Simulation summary

Crystal  Space group  Case  Theory  Result  experimental value
cubic InP  F-43m  under uniaxial strain of +2% in the [111] direction  GFN1-xTB (tight binding)  softest optical mode frequency at q = 0 (negative if unstable) 324.3 cm^-1  -
SrHfO3  Imma  -  r²SCAN  crystallographic density Dx 7.62 g cm⁻³; ΔE vs. competing phases -46 meV per atom; energy of cohesion 6.98 eV atom⁻¹  SrHfO3 (perovskite): density 7.74 g/cm³ (from unit-cell volume)